DFT results

Formula & Space group & Theory & Result \\
\hline
rhombohedral Zr15WO9N16 & No. 146 & r²SCAN & volume of the unit cell (hexagonal axes, Z = 3) 1563 Å³ \\
orthorhombic PtSnO & No. 29 & MACE-MPA-0 (machine-learned potential) & unit-cell volume 199.0 Å³; number of formula units Z 4; volume per atom 16.58 Å³ \\
tetragonal TaNbP2 & No. 123 & r²SCAN & unit cell volume 64.53 Å³; number of atoms in the cell 4 \\
low cristobalite (SiO2) & - & PBE & cell volume (Z = 4) 184.4 Å³ \\
tetragonal BaTiO3 & P4mm & SOGGA & unit cell volume 62.72 Å³; number of formula units Z 1 \\
rhombohedral AlTaW2Mo4 & No. 166 & PBEsol & cell volume (hexagonal axes, 24 atoms) 373.9 Å³; volume per atom 15.58 Å³ \\
triclinic (H3O)Li2(HSO4)(SO4)·H2O & No. 1 & r²SCAN & volume of the unit cell 180.0 Å³; number of atoms in the cell 20; volume per atom 9.000 Å³ \\
trigonal Mg2Hg4SSe5 & No. 156 & PBEsol & conventional cell volume (12 atoms) 329.7 Å³ \\
Al3GaSbAs3 & R3m & PET-MAD-S 1.6 (machine-learned potential) & conventional cell volume (hexagonal axes) 587.0 Å³; number of atoms in the cell 24 \\
Rb3(NO2)I2 & P1 & r2SCAN+rVV10 & unit cell volume (8 atoms) 274.9 Å³ \\
Sr4Hf3O10 & I4/mmm & r2SCAN+rVV10 & cell volume V 488.6 Å³; number of formula units Z 2 \\
tetragonal In8MoAs7S32 & No. 82 & r2SCAN+rVV10 & conventional cell volume (Z = 2) 2441 Å³; volume per atom 25.43 Å³ \\
trigonal Ti8Hg6N5 & No. 164 & r²SCAN & unit cell volume (Z = 1) 278.7 Å³ \\
rhombohedral Cs8NaAu6 & No. 148 & r²SCAN & volume of the unit cell (hexagonal axes, Z = 3) 2017 Å³; volume per atom 44.83 Å³ \\
CaYCo10 & P6/mmm & r²SCAN & unit-cell volume (Z = 1) 167.4 Å³ \\
Ti2TaW2C5 & R-3m & r²SCAN & volume of the unit cell (hexagonal axes) 310.5 Å³; number of atoms in the cell 30 \\
orthorhombic Pb2MgSSe2 & No. 71 & MACE-MPA-0 (machine-learned potential) & unit cell volume (12 atoms) 317.0 Å³; volume per atom 26.42 Å³ \\
orthorhombic Ti5Mo & No. 38 & PBEsol & conventional cell volume 194.5 Å³; number of atoms in the cell 12; volume per atom 16.21 Å³ \\
zeta′-Au5Sn & - & PBEsol & unit cell volume (hexagonal axes, Z = 3) 325.0 Å³ \\
InSb & - & PET-OMat-S (machine-learned potential) & unit cell volume (Z = 4) 292.0 Å³; volume per atom 36.50 Å³ \\
cubic Sc6Mg2C & No. 225 & r2SCAN+rVV10 & unit-cell volume (36 atoms) 783.0 Å³ \\
ZnCuO2 & P4/mmm & r²SCAN & volume of the unit cell (Z = 1) 37.79 Å³; volume per atom 9.448 Å³ \\
hexagonal Ti3Co2Ag3 & No. 189 & r²SCAN & cell volume (Z = 1) 119.8 Å³ \\
monoclinic Pb3Be2S5 & No. 12 & SevenNet-l3i5 (machine-learned potential) & unit-cell volume 467.0 Å³; number of formula units Z 2 \\